At the DFT (r2SCAN) level, hexagonal K₂NbO₄Ta (space group P-6m2) shows a unit-cell volume of 100.6 Å³ and a number of atoms in the cell of 8.
According to hybrid DFT (HSE06), wurtz-stannite Cu₂MnS₄Si has a unit-cell volume (16 atoms) of 302.3 Å³.
At the DFT-PBEsol level, hexagonal N₂SeZr₂ (space group P6₃/mmc) shows a unit-cell volume (Z = 2) of 149.5 Å³.
At the SevenNet-l3i5 (machine-learned potential) level, monoclinic GeMg₂O₆Si (space group Cc) shows a unit-cell volume of 469.9 Å³ and a number of atoms in the cell of 40.